Simulation summary

Q: What does r²SCAN+U give for Na2LiMnF6 (P2_1/c)?
A: The mean Bader basin volume (Na) is 8.1 Å³, the mean Bader basin volume (Li) is 3.0 Å³, the mean Bader basin volume (Mn) is 7.4 Å³ and the mean Bader basin volume (F) is 14.1 Å³.